DFT results

- Cu2InCl6 in C2/c, no. 15: r²SCAN+U+rVV10 theoretical band gap in the semiconducting spin channel 3.14 eV
- Cs3Mo6O2(PO4)2(P2O7)4 in P-1: r²SCAN+U theoretical band gap in the semiconducting spin channel 4.38 eV
- Eu4NiRe2O12 in R3m, no. 160: r²SCAN+U theoretical band gap in the semiconducting spin channel 2.59 eV
- Mn2FeGe5 in P-4n2, no. 118: r²SCAN theoretical band gap in the semiconducting spin channel 0.27 eV
- KBa4F10 in I4/m, no. 87: r²SCAN theoretical band gap in the semiconducting spin channel 7.76 eV
- Sr2IO6 in P4/mnc: r²SCAN theoretical band gap in the semiconducting spin channel 3.98 eV
- Rb3AgMn2Br9 in P-3m1, no. 164: r²SCAN+U+rVV10 theoretical band gap in the semiconducting spin channel 3.77 eV
- Cs3AgF7 in P4/mbm: r²SCAN theoretical band gap in the semiconducting spin channel 0.53 eV